Calculations on TlKGeF$_{6}$ (P312, #149) with r²SCAN shifted to the HSE06 gap yield a direct absorption edge (α = 1 μm⁻¹) of 6.47 eV, a calculated offset of the absorption onset above the band gap of 0.15 eV, a direct absorption edge (α = 10 μm⁻¹) of 6.83 eV, a direct contribution to the absorption coefficient at 589 nm of 0.00 per μm and an ideal solar conversion efficiency of a 0.5 micron thick PV cell without phonon-assisted absorption of 0.0 %.

Calculations on BiPd (P2$_{1}$/c, #14) with r²SCAN yield a B$_{0}$ of 98 GPa.

Calculations on Cu$_{2}$Sc$_{3}$ (P4/mmm, #123) with r²SCAN yield an orbital-resolved DOS at E$_{F}$ for Sc 3d (eV⁻¹ per Sc atom) of 0.78 and an orbital-resolved DOS at E$_{F}$ for Cu 3d (eV⁻¹ per Cu atom) of 0.095.

Calculations on AuPt$_{2}$ (Fd-3m, #227) with LDA yield an E$_{form}$ of 0.27 eV/atom.

With r²SCAN+rVV10, we obtain for PuLa$_{2}$Rb$_{3}$Te$_{6}$ (C2/m, #12) a net magnetic moment μ of 0.42 Bohr magnetons per atom.

With r²SCAN, we obtain for ScMn6Sn4Ge2 (P6/mmm) a modulus of rigidity of 57.3 GPa, a Young modulus of 136 GPa, a Poisson's ratio (μ) of 0.19, a volumetric mass density of 7.34 g/cc, a bulk modulus −V(∂P/∂V) of 70.0 GPa and a universal elastic anisotropy index of 0.15.

Calculations on Bi$_{6}$AgS$_{9}$ (C2/m, #12) with r²SCAN+rVV10 yield a second-order elastic constant C$_{11}$ of 63.1 GPa, a second-order elastic constant C$_{12}$ of 42.1 GPa, a second-order elastic constant C$_{13}$ of 38.7 GPa, a second-order elastic constant C$_{22}$ of 97.3 GPa, a second-order elastic constant C$_{23}$ of 33.5 GPa and a second-order elastic constant C$_{33}$ of 76.9 GPa.

Calculations on Sn$_{2}$AsSe$_{4}$ (Cc, #9) with r²SCAN+rVV10 yield a resistivity–mean free path product along the worst axis of 198 ×10⁻¹⁶ Ω m².